{"compound": "Cd1 Zr3", "space_group": "Pm3̄m, #221", "method": "r2SCAN meta-GGA", "energy of formation [eV/atom]": -0.08}
{"compound": "TiP-type HfAs", "method": "phonons alone in PBEsol, at 300 K", "mean free path of electrons at 300 K [nm]": 10.0}
{"compound": "Ag1 Co1 F5", "space_group": "C2/c, #15", "method": "r2SCAN+U", "density [g/cm³]": 4.55, "energy above competing phases [meV/atom]": 5}
{"compound": "Br1 He1 Li1", "space_group": "P6₃mc, #186", "method": "r2SCAN+D4", "net moment [μB/atom]": 0.00}
{"compound": "Ho5 Tl3", "space_group": "Pnma, #62", "method": "r2SCAN meta-GGA", "remark": "4f moments left out", "net moment [μB/atom]": 0.00}
{"compound": "Ca2 O6 Sb1 Sc1", "space_group": "R3, #146", "method": "r2SCAN meta-GGA", "density [g/cm³]": 4.60, "energy above competing phases [meV/atom]": 24, "cohesive energy [eV/atom]": 5.72}
{"compound": "Be2 Ir2 Y1", "space_group": "I4/mmm, #139", "method": "r2SCAN meta-GGA", "density [g/cm³]": 10.81, "cohesive energy [eV/atom]": 5.94, "states at Fermi level [per eV per atom]": 0.27}
{"compound": "Mo1 N3 Ta2", "space_group": "P6̄m2, #187", "method": "DFT (PBEsol)", "lowest optical phonon at the zone centre (negative if imaginary) [cm⁻¹]": 121.2}